DFT results

We ran r2SCAN on hexagonal Rb-Au compound RbAu5 [P6/mmm] and found that its magnetic moment is 0.0 μ_B/atom.

We ran r2SCAN+SOC on monoclinic Mn-Pt-Au compound Mn2PtAu4 [C2/m] and found that its spin magnetization is 0.88 T.

When monoclinic sodium praseodymium erbium selenide (Na2PrErSe4) [P2/m] is calculated with r2SCAN+rVV10 (remark: 4f levels left out), the calculated bandgap is 2.1 eV.

When orthorhombic barium cadmium sulfide (Ba2CdS3) [Pnma] is calculated with r2SCAN+rVV10, the electron effective mass is 0.53 m_0.

We ran r2SCAN on tetragonal La-Sc-Ga compound La5Sc4Ga4 [I4/m] and found that its plasma energy is 1.82 eV, its root-mean-square Fermi velocity is 2.04 ×10⁵ m/s, its interconnect figure of merit ρλ is 36.0 ×10⁻¹⁶ Ω m², its minimum unscreened plasma frequency is 1.39 eV, its maximum plasma energy ħω_p is 2.46 eV and its electrical resistivity times electron mean free path (ρ·λ) for transport along the best axis is 21.1 ×10⁻¹⁶ Ω m².

We ran LDA on triclinic C12H12Cl12 [P-1] and found that its atomic volume is 13 Å^3/atom.

We ran r2SCAN+rVV10 on cubic La3PI3 [I4132] and found that its electric field gradient (EFG) V_zz at lanthanum nuclei is 5.77 ×10²¹ V/m², its electric field gradient asymmetry η at the lanthanum nucleus is 0.41, its magnitude of C_Q(La) is 28.7 MHz, its highest NQR transition frequency for La is 6.05 MHz, its electric field gradient (EFG) V_zz at phosphorus nuclei is 0.36 ×10²¹ V/m² and its electric field gradient asymmetry η at the phosphorus nucleus is 0.00.

When SrO-terminated SrTiO3(001) (cubic perovskite structure) with a W(110) overlayer is calculated with r2SCAN+rVV10 with HSE06 band edges (remark: the interface didn't stay intact), the Schottky barrier to the conduction band is -0.01 eV.

When a neutral missing Se atom in orthorhombic Al5P3Se3 [Pmm2] (1b lattice site, (x, y, z) = (0, 0.5, 0.25), Se-rich chemical potential limit) is calculated with r2SCAN, the unrelaxed defect formation energy is 3.45 eV and the change in total magnetic moment is 0.0 μB.

When interstitial B in amorphous HfAl2O5 (mean over sites) is calculated with HSE06 (remark: this method failed its lab check; a learned potential made the glass), the transition level ε(+2/+3) measured from the VBM is 4.36 eV, the transition level ε(+2/+3) measured down from the CBM is 1.37 eV, the transition level ε(+1/+2) measured from the VBM is 3.37 eV, the transition level ε(+1/+2) measured down from the CBM is 2.36 eV, the transition level ε(+1/+3) measured from the VBM is 3.87 eV and the transition level ε(+1/+3) measured down from the CBM is 1.87 eV.

When (NH4)2CrF6 [P-3m1] is calculated with r2SCAN+U+rVV10, the nearest-neighbour bond length d(N–H) is 1.02 Å and the nearest-neighbour bond length d(Cr–F) is 1.83 Å.

When Sn-site vanadium in orthorhombic titanium tin oxide (TiSn3O8) [Immm] (Wyckoff site 2b, x = 0, y = 0.5, z = 0.5, growth conditions minimizing the defect formation energy) is calculated with r2SCAN with HSE06 band edges, the defect formation energy at the valence band maximum (q = +1) is -1.62 eV, the defect formation energy at the valence band maximum (q = 0) is 0.13 eV and the defect formation energy at the valence band maximum (q = -1) is 2.93 eV.